With r2SCAN+rVV10, we obtain for CeRbGeS4 (P21/m) a principal component of the electric field gradient at the rubidium site of 2.56 ×10²¹ V/m², a Rb quadrupolar asymmetry parameter ηQ of 0.34, an unsigned quadrupole coupling constant (QCC) of Rb of 8.26 MHz, a highest NQR transition frequency for Rb of 4.21 MHz, a principal component of the electric field gradient at the germanium site of -2.57 ×10²¹ V/m² and a Ge quadrupolar asymmetry parameter ηQ of 0.27.

With r2SCAN, we obtain for NbCr2P (Cmcm) a principal component of the electric field gradient at the niobium site of 2.67 ×10²¹ V/m², a Nb quadrupolar asymmetry parameter ηQ of 0.34, an unsigned quadrupole coupling constant (QCC) of Nb of 20.7 MHz, a highest NQR transition frequency for Nb of 3.42 MHz, a principal component of the electric field gradient at the chromium site of -1.24 ×10²¹ V/m² and a Cr quadrupolar asymmetry parameter ηQ of 0.51.

With r2SCAN, we obtain for Mg8RuAg2 (C2/m) a principal component of the electric field gradient at the ruthenium site of -2.19 ×10²¹ V/m², a Ru quadrupolar asymmetry parameter ηQ of 0.57, an unsigned quadrupole coupling constant (QCC) of Ru of 24.3 MHz, a highest NQR transition frequency for Ru of 6.91 MHz, a principal component of the electric field gradient at the silver site of -3.33 ×10²¹ V/m² and an Ag quadrupolar asymmetry parameter ηQ of 0.82.

Calculations on GaZn2LaGe (Imm2) with r2SCAN yield a principal component of the electric field gradient at the lanthanum site of 5.06 ×10²¹ V/m², a La quadrupolar asymmetry parameter ηQ of 0.34, an unsigned quadrupole coupling constant (QCC) of La of 25.2 MHz, a highest NQR transition frequency for La of 5.33 MHz, a principal component of the electric field gradient at the gallium site of 6.47 ×10²¹ V/m² and a Ga quadrupolar asymmetry parameter ηQ of 0.47.

Calculations on Ag2BaSiSe4 (I222) with r2SCAN+rVV10 yield a principal component of the electric field gradient at the silicon site of 0.63 ×10²¹ V/m², a Si quadrupolar asymmetry parameter ηQ of 0.00, a principal component of the electric field gradient at the selenium site of 23.1 ×10²¹ V/m² and a Se quadrupolar asymmetry parameter ηQ of 0.79.

With r2SCAN, we obtain for SrAs2P (C2/m) a principal component of the electric field gradient at the strontium site of 3.83 ×10²¹ V/m², a Sr quadrupolar asymmetry parameter ηQ of 0.75, an unsigned quadrupole coupling constant (QCC) of Sr of 28.3 MHz, a highest NQR transition frequency for Sr of 4.48 MHz, a principal component of the electric field gradient at the arsenic site of -31.4 ×10²¹ V/m² and an As quadrupolar asymmetry parameter ηQ of 0.55.

Calculations on Mn4(C2O4)(PO4)2·2H2O (P21/c) with r2SCAN+U+rVV10 yield a principal component of the electric field gradient at the carbon site of 3.61 ×10²¹ V/m², a C quadrupolar asymmetry parameter ηQ of 0.32, a principal component of the electric field gradient at the phosphorus site of -1.41 ×10²¹ V/m² and a P quadrupolar asymmetry parameter ηQ of 0.54.

Calculations on C24H12B2N4S4 (P-1) with r2SCAN+rVV10 yield a principal component of the electric field gradient at the boron site of 2.70 ×10²¹ V/m², a B quadrupolar asymmetry parameter ηQ of 0.83, an unsigned quadrupole coupling constant (QCC) of B of 2.65 MHz and a highest NQR transition frequency for B of 1.47 MHz.

Calculations on Pb2BaCs3Br9 (P-3m1) with r2SCAN+rVV10 yield a principal component of the electric field gradient at the barium site of -6.74 ×10²¹ V/m², a Ba quadrupolar asymmetry parameter ηQ of 0.00, an unsigned quadrupole coupling constant (QCC) of Ba of 38.5 MHz, a highest NQR transition frequency for Ba of 19.2 MHz, a principal component of the electric field gradient at the lead site of 0.25 ×10²¹ V/m² and a Pb quadrupolar asymmetry parameter ηQ of 0.00.

With r2SCAN, we obtain for AgPtPd6 (P4/mmm) a principal component of the electric field gradient at the silver site of 1.14 ×10²¹ V/m² and an Ag quadrupolar asymmetry parameter ηQ of 0.00.

Calculations on NpPbTl2F8 (I-4m2) with r2SCAN+U yield a principal component of the electric field gradient at the lead site of -0.74 ×10²¹ V/m², a Pb quadrupolar asymmetry parameter ηQ of 0.00, a principal component of the electric field gradient at the fluorine site of 4.34 ×10²¹ V/m² and a F quadrupolar asymmetry parameter ηQ of 0.19.

With r2SCAN, we obtain for Ga4InCu3Sr2 (P-4m2) a principal component of the electric field gradient at the strontium site of 2.65 ×10²¹ V/m², a Sr quadrupolar asymmetry parameter ηQ of 0.44, an unsigned quadrupole coupling constant (QCC) of Sr of 19.6 MHz, a highest NQR transition frequency for Sr of 3.21 MHz, a principal component of the electric field gradient at the indium site of -5.06 ×10²¹ V/m² and an In quadrupolar asymmetry parameter ηQ of 0.00.